When Ge2SeS [Pmc21] is calculated with r2SCAN+rVV10, the volume of the unit cell is 179.1 Å³ and the number of atoms in the cell is 8.
We ran optB88-vdW on Cs3RbAu2P2 [Pm] and found that its volume of the unit cell is 266.7 Å³ and its number of formula units Z is 1.